Hf2Mn4Zn3C3 [Cmcm], double counting: fixed, bands: r2scan, kelvin: 600 | r2SCAN+DMFT at 600 K with a fixed double counting | DMFT magnetic-ion character of the band-edge states (lesser of the two edge values, 0 if there is no gap or a broad band defines it): 0.00 %
Ag2FeSnS4 [I-42m] | DFT (r2SCAN) | cv at 298 K: 0.355 J/g·K